crystal & method & result \\
\hline
WSi2N4/W0.25Mo0.75Te2 vdW heterojunction & r2SCAN+rVV10 & interlayer binding energy per unit area 18.49 meV/Å^2; d_int 3.611 Å; interface dipole potential step -0.157 eV \\
Mg(OH)2/BiClTe vdW heterojunction & r2SCAN+rVV10 & interlayer binding energy per unit area 11.8 meV/Å^2; d_int 2.60 Å \\
WSeTe/W0.25Mo0.75S2 vdW heterojunction & r2SCAN+rVV10 & interlayer binding energy per unit area 17.9 meV/Å^2; d_int 3.66 Å; interface dipole potential step -0.118 eV \\
MoSSe/WS2 vdW heterojunction & r2SCAN+rVV10 & interlayer binding energy per unit area 17.8 meV/Å^2; d_int 3.52 Å; interface dipole potential step -0.0294 eV \\
Bi2Te2Se/WSe2 vdW heterojunction & r2SCAN+rVV10 & interlayer binding energy per unit area 15.28 meV/Å^2; d_int 3.616 Å \\
PtSeS/ZrNI vdW heterojunction & r2SCAN+rVV10 & interlayer binding energy per unit area 15.04 meV/Å^2; d_int 3.542 Å; interface dipole potential step 0.182 eV \\
GaSe/GaTe vdW heterojunction & r2SCAN+rVV10 & interlayer binding energy per unit area 11.72 meV/Å^2; d_int 3.684 Å; interface dipole potential step -0.003 eV \\
GaS/SbI3 vdW heterojunction & r2SCAN+rVV10 & interlayer binding energy per unit area 10.53 meV/Å^2; d_int 3.624 Å; interface dipole potential step 0.004 eV \\
GeH/arsenene vdW heterojunction & r2SCAN+rVV10 & interlayer binding energy per unit area 7.96 meV/Å^2; d_int 2.77 Å; interface dipole potential step -0.0153 eV \\
BN/ZrSeS vdW heterojunction & r2SCAN+rVV10 & interlayer binding energy per unit area 15.1 meV/Å^2; d_int 3.36 Å; interface dipole potential step -0.168 eV \\
WSSe/In2Se3-tet vdW heterojunction & r2SCAN+rVV10 & interlayer binding energy per unit area 14.7 meV/Å^2; d_int 3.53 Å; interface dipole potential step -0.0270 eV \\
CH on PtS2 & r2SCAN+rVV10 & interlayer binding energy per unit area 13.9 meV/Å^2; d_int 2.70 Å; interface dipole potential step -0.128 eV \\
MoS2/WSi2N4 vdW heterojunction & r2SCAN+rVV10 & interlayer binding energy per unit area 19.45 meV/Å^2; d_int 3.246 Å; interface dipole potential step 0.161 eV \\
BiOCl/ZrS2 vdW heterojunction & r2SCAN+rVV10 & interlayer binding energy per unit area 12.1 meV/Å^2; d_int 3.27 Å; interface dipole potential step -0.0707 eV \\
In2Se3-oct/SnSe2 vdW heterojunction & r2SCAN+rVV10 & interlayer binding energy per unit area 12.4 meV/Å^2; d_int 3.52 Å; interface dipole potential step 0.0384 eV \\